Formula, Symmetry, Method, Result
KSc2F7, Cmmm, r2SCAN, volume of the unit cell (Z = 2) 279.0 Å³
Ta2VW3, "P4/mmm, no. 123", r2SCAN, volume of the unit cell (Z = 1) 96.25 Å³
HfCoGe2, P4/nmm, HSE06, volume of the unit cell 124.8 Å³; number of formula units Z 2; volume per atom 15.59 Å³
Cu2AuIn, "F-43m, no. 216", PBEsol+D3(BJ), volume of the unit cell (16 atoms) 236.3 Å³
ZrCuSiP, "P4/nmm, no. 129", MACE-MPA-0 (machine-learned potential), volume of the unit cell 122.1 Å³; number of formula units Z 2
Mg4VO5, I4/m, HSE06, volume of the unit cell 188.8 Å³; number of formula units Z 2; volume per atom 9.440 Å³
CsLaZn3Te5, R3m, r2SCAN, volume of the unit cell (hexagonal axes) 1028 Å³; number of formula units Z 3
ordered Sn2.5Ge0.5N4, "R-3m, no. 166", PET-OMat-S (machine-learned potential), "volume of the unit cell (hexagonal axes, 42 atoms) 549.1 Å³"